Calculations on CaMgO6Ti2 (P42mc, #105) with r2SCAN, static, by perturbation theory yield a largest static d for like polarisations of 15.03 pm/V and a powder-averaged static d of 11.02 pm/V. With the static χ⁽²⁾, static, by perturbation theory, we obtain for Li5Ti3Ge2O5(BO3)5 (P21/m) a largest static d for like polarisations of 0.00 pm/V and a powder-averaged static d of 0.00 pm/V.